First-principles data

Sc₄InSiC₂ (P-6m2) by r2SCAN meta-GGA -> energy above the convex hull 79 meV/atom, cohesive energy E_c 5.46 eV atom⁻¹, electronic DOS g(E_F) 0.34 per eV per atom, bare linear specific-heat coefficient γ_b 6.32 mJ/(mol K²), calculated density 4.12 g/cm^3
MgPd₂Zn₂ (P4/mbm) by r2SCAN meta-GGA -> energy above the convex hull 48 meV/atom, cohesive energy E_c 3.09 eV atom⁻¹, electronic DOS g(E_F) 0.35 per eV per atom, bare linear specific-heat coefficient γ_b 4.10 mJ/(mol K²), calculated density 8.02 g/cm^3